formula & symmetry & functional & remark & magnetic moment [μB/formula unit] \\
\hline
ThCr2Si2-type Co2LaP2 & - & DFT (PBE) & other calculations of this phase find no net moment & 0.79 \\
rhombohedral Mn5Te6 & R-3 & r2SCAN meta-GGA & doubtful: it relaxed to a cell whose proportions differ from the given one's by over 8%; another spin order may be lower & 23.00 \\
monoclinic B8CrMn & P2/m & HSE06 hybrid DFT & - & 0.85 \\
tetragonal As2BaBeCo & I-4m2 & DFT (PBE) & - & 0.00 \\
hexagonal CuLaPb & P6_3mc & r2SCAN meta-GGA & - & 0.00 \\
monoclinic Cl6Mg2Ni & C2/m & r2SCAN+U+rVV10 & - & 0.00 \\
orthorhombic Cr2F7Rb & Pmc2_1 & r2SCAN+U & - & 0.00 \\
orthorhombic chromium(II,III) oxide & Immm & r2SCAN meta-GGA & - & 0.00 \\